DFT results

ordered Zn₀.₆Cd₀.₂Hg₀.₂Se₀.₂Te₀.₈ [Pm] by HSE (remark: doubtful: it includes the strain energy of another functional's geometry) -> energy of mixing from Cd4HgSeTe4 and Zn4HgSeTe4 in the R3m structure 11.91 meV/atom